DFT results

Task: estimate the r2SCAN meta-GGA result for CaMg2Ga [P4/nmm].
Answer: distance to the convex hull 41 meV/atom, atomization energy per atom 2.35 eV atom⁻¹, electronic DOS g(E_F) 0.40 per eV per atom, unrenormalized Sommerfeld coefficient γ_0 3.76 mJ/(mol K²) and mass density 2.66 g/cm³

Task: estimate the PBEsol+DMFT result for tetragonal Ti3Mn2Fe [P4/mmm].
Answer: electronic specific heat coefficient 13.752 mJ/(mol K²)

Task: estimate the r2SCAN meta-GGA result for orthorhombic HfZr5N3 [Cmmm].
Answer: distance to the convex hull 2 meV/atom, atomization energy per atom 6.84 eV atom⁻¹, electronic DOS g(E_F) 0.42 per eV per atom, unrenormalized Sommerfeld coefficient γ_0 8.91 mJ/(mol K²), mass density 7.80 g/cm³ and formation energy E_f calculated with spin–orbit coupling (SOC) -1.375 eV atom⁻¹

Q: What does r2SCAN+rVV10 give for K2Cu2VTe4 [C222]?
A: The distance to the convex hull is 0.0 meV/atom, the atomization energy per atom is 3.43 eV atom⁻¹, the electronic DOS g(E_F) is 0.29 per eV per atom, the unrenormalized Sommerfeld coefficient γ_0 is 6.21 mJ/(mol K²), the mass density is 4.98 g/cm³ and the formation energy E_f calculated with spin–orbit coupling (SOC) is -0.638 eV atom⁻¹.

Q: What does PET-MAD, harmonic, on a structure that the potential relaxed and DFT didn't give for orthorhombic SrZr2VN5 [Pnma]?
A: The edge ratio ν_high/ν_low of the lowest-lying vibrational band gap predicted by an ML potential (1 for a gapless spectrum) is 1.03, the zero-point energy from a machine-learned potential is 68.2 meV/atom and the S_vib (298 K, MLIP) is 167.4 J/(mol K).

Q: What does r2SCAN meta-GGA give for hexagonal MgFeAl9 [P63/mmc]?
A: The distance to the convex hull is 90 meV/atom, the atomization energy per atom is 3.52 eV atom⁻¹, the electronic DOS g(E_F) is 0.42 per eV per atom, the unrenormalized Sommerfeld coefficient γ_0 is 11.0 mJ/(mol K²) and the mass density is 2.84 g/cm³.

Q: What does r2SCAN meta-GGA give for Y8GeAs3Se4 [R-3m]?
A: The distance to the convex hull is 0.0 meV/atom, the atomization energy per atom is 5.38 eV atom⁻¹, the electronic DOS g(E_F) is 0.30 per eV per atom, the unrenormalized Sommerfeld coefficient γ_0 is 11.4 mJ/(mol K²) and the mass density is 5.61 g/cm³.

Q: What does r2SCAN meta-GGA give for monoclinic Na3Cr2PaSe6 [C2/m]?
A: The distance to the convex hull is 28 meV/atom, the atomization energy per atom is 3.91 eV atom⁻¹, the electronic DOS g(E_F) is 0.26 per eV per atom, the unrenormalized Sommerfeld coefficient γ_0 is 7.4 mJ/(mol K²), the mass density is 5.29 g/cm³ and the formation energy E_f calculated with spin–orbit coupling (SOC) is -1.269 eV atom⁻¹.

Q: What does r2SCAN meta-GGA give for ZrCuSiAs-type LaZnAsO?
A: The molar heat capacity at constant volume at 50 K is 28.8 J/(mol K), the molar heat capacity at constant volume at 100 K is 58.8 J/(mol K), the molar heat capacity at constant volume at 200 K is 82.8 J/(mol K), the molar heat capacity at constant volume at 298 K is 91.2 J/(mol K), the molar heat capacity at constant volume at 600 K is 97.2 J/(mol K) and the molar heat capacity at constant volume at 1000 K is 98.8 J/(mol K).

Q: What does r2SCAN+rVV10 give for monoclinic Er2ScIn3Te6 [C2/m] (remark: 4f levels left out)?
A: The distance to the convex hull is 25 meV/atom, the electronic DOS g(E_F) is 0.05 per eV per atom, the unrenormalized Sommerfeld coefficient γ_0 is 1.4 mJ/(mol K²), the mass density is 6.48 g/cm³ and the formation energy E_f calculated with spin–orbit coupling (SOC) is -1.057 eV atom⁻¹.

Task: estimate the PBEsol+DMFT result for PdNb2Se6 [C2/m] (-0.5% biaxial strain in the (100) plane).
Answer: electronic specific heat coefficient 4.482 mJ/(mol K²)

Task: estimate the r2SCAN meta-GGA result for SrLa2Ag2Al7 [R-3m].
Answer: distance to the convex hull 0.0 meV/atom, atomization energy per atom 3.82 eV atom⁻¹, electronic DOS g(E_F) 0.44 per eV per atom, unrenormalized Sommerfeld coefficient γ_0 12.4 mJ/(mol K²) and mass density 4.99 g/cm³